Calculated properties

We ran r2SCAN with HSE06 band edges on substitutional Zr on the Sc site in Sr₂ScSbO₆ [No. 14] (at the defect's most favorable μ limit) and found that its defect formation energy at mid-gap is -0.41 eV. When Sc₂WMn₃ [No. 12] is calculated with r²SCAN (remark: metallic, and in good metals electrons carry most of the heat), the B/G ratio is 1.57, the longitudinal acoustic velocity is 4.51 km/s, the S-wave velocity V_S is 2.65 km/s, the Debye-averaged speed of sound is 2.93 km/s, the θ_D is 341 K and the lower limit of lattice thermal conductivity is 0.83 W/(m·K). We ran GGA-PBEsol on CaFe2Si2 [I4/mmm] and found that its net spin moment is 0.3 μB/atom. When AlBN₂ [No. 26] ((100) biaxial strain, ε = -3.6%) is calculated with GGA-PBEsol, the mean atomic volume is 8 Å^3/atom. We ran r²SCAN on Mg₂PdSn [No. 59] and found that its interband imaginary permittivity ε″ at 3 eV is 11 and its interband imaginary permittivity ε″ at 5 eV is 5.4. When Fe₄Cu₅ [No. 139] is calculated with MACE-MPA-0 (machine-learned potential), the lowest zone-center optical phonon frequency (negative if imaginary) is 104.5 cm-1. We ran r2SCAN with HSE06 band edges on Ge vacancy in titanite-type CaGe2O5 [C2/c] (site 4e at 0 0.69 0.25) and found that its ZPL energy for electron capture by the +1 charge state is 2.63 eV, its lattice relaxation energy for electron capture by the +1 charge state is 1.48 eV, its mean phonon energy E_ph for capture of an electron by the +1 charge state is 53 meV, its S (Huang–Rhys, lower bound) for e⁻ capture at q = +1 is 28.0, its classical activation energy for non-radiative electron capture by a centre of charge +1 is 0.22 eV and its vertical emission energy for radiative electron capture by the +1 state is 1.14 eV. When non-crystalline B₀.₆₁₁C₀.₀₈₄N₀.₃₀₅:H (5 at.% H, mass density 2.771 g cm⁻³) is calculated with r2SCAN+rVV10 (remark: a learned potential made the glass; this method failed its lab check; its conductivities tend to be low), the thermal conductivity at 100 K from Allen-Feldman theory is 0.463 W/(m·K), the thermal conductivity at 150 K from Allen-Feldman theory is 0.869 W/(m·K), the thermal conductivity at 200 K from Allen-Feldman theory is 1.27 W/(m·K), the thermal conductivity at 250 K from Allen-Feldman theory is 1.62 W/(m·K), the thermal conductivity at 400 K from Allen-Feldman theory is 2.33 W/(m·K) and the thermal conductivity at 500 K from Allen-Feldman theory is 2.60 W/(m·K).